Computed values

| formula | space group | case | theory | remark | result |
|---|---|---|---|---|---|
| Rb3Mn2Br7 | I4/mmm | - | r2SCAN+rVV10 | not the ground state | theoretical E$_g$ 2.03 eV |
| LiCsI$_2$ | Cmc2$_1$ | - | r2SCAN+rVV10 | - | ΔH$_f$ -1.58 eV per atom |
| C$_{21}$H$_{12}$F$_3$NO$_3$ | P$\bar{1}$ | - | r2SCAN+rVV10 | - | electric field gradient V$_{zz}$ at N -7.14 ×10²¹ V/m²; EFG asymmetry parameter η at the N site 0.24; magnitude of C$_Q$(N) 3.53 MHz; highest N NQR frequency 2.85 MHz |
| double perovskite YBa$_2$SbO$_6$ | Fm$\bar{3}$m | - | HSE06 | - | high-frequency relative permittivity 3.80; index of refraction (n) 1.95; linear birefringence 0.000; optical reflectivity at photon energies below E$_g$ 0.104; optical polarizability 17.3 Å³ per formula unit |
| amorphous ZrO$_2$-doped SiO$_2$ (21 mol% ZrO$_2$) | - | - | r2SCAN | a learned potential made the glass | DC dielectric constant 5.456 |
| Al$_5$PSb$_4$ | R3m | 4.5 GPa | vdW-DF2 | - | theoretical min. direct gap 0.242 eV |
| InTe$_2$Se | P2$_1$/m | mobile electrons | r2SCAN + spin-orbit coupling | The undoped crystal's own electrons and holes change the coefficient by 10 μV/K or more up to 10²¹ per cm³ at 300 K, up to 10²¹ at 600 K and up to 10²¹ at 900 K, and the second set's often at heavier doping and lower temperature too. Those values, of which some even have their sign reversed, hang on the overlap, and on giving electrons and holes the same relaxation time. r2SCAN can close a real gap | absolute Seebeck coefficient S(T = 300 K) at doping level N = 1e+18 cm⁻³ 0 μV/K; absolute Seebeck coefficient S(T = 300 K) at doping level N = 1e+19 cm⁻³ 0 μV/K; absolute Seebeck coefficient S(T = 300 K) at doping level N = 1e+20 cm⁻³ 0 μV/K |
| Ga$_3$ScN$_4$ | Cm | $\mathrm{Mg_{Sc}}$ defect | r2SCAN with HSE06 band edges | further charges may be stable | emission linewidth at 300 K for electron capture by the 0 charge state 0.45 eV |
| Ir$_3$Ru$_3$W$_2$ | Pm | - | r2SCAN | - | elastic constant C$_{11}$ 679 GPa; elastic constant C$_{12}$ 191 GPa; elastic constant C$_{13}$ 201 GPa; elastic constant C$_{22}$ 739 GPa; elastic constant C$_{23}$ 200 GPa; elastic constant C$_{33}$ 660 GPa |
| amorphous Al$_2$O$_3$ covered by Lu$_3$Mo | - | - | r2SCAN | a learned potential made the glass; this method failed a lab check: effective work function on HfO₂ | effective work function (EWF) 3.281 eV |
| Sn$_4$CuNi | P4/mmm | - | r2SCAN | - | reflectance at 450 nm 64 %; reflectance at 550 nm 70 %; reflectance at 633 nm 73 %; reflectance at 650 nm 73 % |
| Ga$_2$CuPtTi$_2$ | P$\bar{6}$m2 | - | r2SCAN | - | ρ × λ (worst axis) 23.8 ×10⁻¹⁶ Ω m²; transport spin polarization P$_t$ -39 % |